Calculated properties

Calculations on hexagonal Cu₂TaAg (P6̄m2, no. 187) with r2SCAN yield a cell volume (Z = 1) of 59.91 Å³.
With PBE, we obtain for monoclinic NiCoPt₂Si₄ (Pm, no. 6) a unit-cell volume (8 atoms) of 109.7 Å³ and a volume per atom of 13.71 Å³.
With mBEEF, we obtain for tetragonal PtCo₂Fe (P4/mmm, no. 123) a cell volume V of 49.36 Å³, a number of formula units Z of 1 and a volume per atom of 12.34 Å³.
Calculations on tetragonal Al₃CuPt₂ (P4/mmm, no. 123) with SevenNet-l3i5 (machine-learned potential) yield a unit cell volume (6 atoms) of 85.72 Å³.
Calculations on trigonal Cu₂TlNaTe₂ (P3̄m1, no. 164) with PET-OMAD-S (machine-learned potential) yield a unit cell volume of 150.2 Å³ and a number of atoms in the cell of 6.
With PET-OMat-S+D3(BJ) (machine-learned potential), we obtain for trigonal Cd₂SSe (P3m1, no. 156) a cell volume V of 322.9 Å³ and a number of atoms in the cell of 12.
Calculations on triclinic GaHg₂NaS₄ (P1, no. 1) with PET-OMat-S (machine-learned potential) yield a volume of the conventional unit cell (Z = 2) of 409.0 Å³.
With r2SCAN, we obtain for tetragonal MoNbTa (I4mm, no. 107) a unit cell volume of 102.7 Å³, a number of atoms in the cell of 6 and a volume per atom of 17.11 Å³.
With BEEF-vdW, we obtain for tetragonal Al₄P₃Sb (P4̄m2, no. 115) a unit cell volume of 183.7 Å³ and a number of formula units Z of 1.
With HSE12, we obtain for orthorhombic PtBa₂O₄ (Pbam, no. 55) a cell volume of 222.8 Å³ and a number of formula units Z of 2.
With r2SCAN, we obtain for triclinic MnCoSrN₂ (P1̄, no. 2) a volume of the conventional unit cell of 134.3 Å³ and a number of atoms in the cell of 10.
Calculations on B1 scandium monoselenide with r2SCAN yield a volume of the conventional unit cell (8 atoms) of 162.8 Å³.
With r2SCAN, we obtain for CsNi3Sn4Ge (P6/mmm) a volume of the unit cell (Z = 1) of 224.7 Å³ and a volume per atom of 24.97 Å³.
With r2SCAN, we obtain for orthorhombic Al₈Cu₃NiRu₄ (Amm2, no. 38) a unit-cell volume (32 atoms) of 415.4 Å³ and a volume per atom of 12.98 Å³.
Calculations on L10 AuAg with PBEsol yield a unit-cell volume (Z = 1) of 33.48 Å³.
With r2SCAN+rVV10, we obtain for monoclinic GaGeO₆As (C2, no. 5) a unit-cell volume of 516.6 Å³ and a number of atoms in the cell of 36.
With r2SCAN, we obtain for trigonal discandium carbide (P3̄m1, no. 164) a volume of the unit cell (Z = 1) of 54.27 Å³.
Calculations on tetragonal lanthanum aluminum germanide (I4₁md, no. 109) with r2SCAN yield a conventional cell volume (Z = 4) of 282.9 Å³ and a volume per atom of 23.57 Å³.
With r2SCAN, we obtain for rhombohedral CrCo₃KS₅ (R3m, no. 160) a cell volume (hexagonal axes, Z = 3) of 567.9 Å³.
With r2SCAN, we obtain for orthorhombic Bi₂Au₂Ca₃ (Cmmm, no. 65) a unit-cell volume of 376.2 Å³ and a number of formula units Z of 2.
With r2SCAN+rVV10, we obtain for rhombohedral In₂ScNaI₆ (R3, no. 146) a volume of the conventional unit cell (hexagonal axes, Z = 3) of 1171 Å³.
With PBEsol, we obtain for cubic NbLi₃S₄ (P4̄3m, no. 215) a volume of the conventional unit cell (8 atoms) of 217.1 Å³.
With rev-vdW-DF2, we obtain for rhombohedral BaTeBr₆ (R3̄, no. 148) a unit cell volume (hexagonal axes) of 764.6 Å³ and a number of atoms in the cell of 24.
With LAK, we obtain for B1 magnesium telluride a unit cell volume of 216.7 Å³ and a number of formula units Z of 4.
Calculations on cubic VRbCl₆ (F4̄3m, no. 216) with PBEsol yield a volume of the conventional unit cell (32 atoms) of 923.3 Å³.
Calculations on CrB-type scandium monosilicide with r2SCAN+D4 yield a unit cell volume of 143.3 Å³ and a number of atoms in the cell of 8.
With HSE06, we obtain for rhombohedral Cd₂Pt₂Mg₃ (R3̄m, no. 166) a unit cell volume (hexagonal axes, 21 atoms) of 401.9 Å³.
With GAM, we obtain for monoclinic GaIn₄Sb₂As₃ (Cm, no. 8) a unit cell volume of 650.6 Å³ and a number of atoms in the cell of 20.
Calculations on cubic cerium hexaboride (Pm3̄m, no. 221) with PBEsol yield a cell volume of 68.42 Å³, a number of formula units Z of 1 and a volume per atom of 9.774 Å³.
Calculations on Lu2O3 (R-3c) with PBEsol yield a unit cell volume (hexagonal axes, 30 atoms) of 402.7 Å³ and a volume per atom of 13.42 Å³.
With LDA, we obtain for cubic MnMoVGe (F4̄3m, no. 216) (remark: not the ground state; doubtful) a conventional cell volume (16 atoms) of 204.8 Å³.
Calculations on Ru3Ni5Ge2Si2 (P3m1) with PBEsol yield a unit-cell volume (12 atoms) of 142.8 Å³.